Calculated properties

compound  space group  functional  remark  Sommerfeld coefficient γ [mJ/(mol K²)]
Li10BaMg2  Fmmm  PBEsol with the coupling to phonons  -  25.73
Hf3Ti2TaN6  Cm  PBEsol with the coupling to phonons  relaxed again into space group C2/m  23.95
NaLiC12  Immm  PBEsol with the coupling to phonons  -  8.64
V3BN  Cmcm  PBEsol with the coupling to phonons  -  9.05
Ge2SiAs3  P-3m1  PBEsol with the coupling to phonons  -  8.43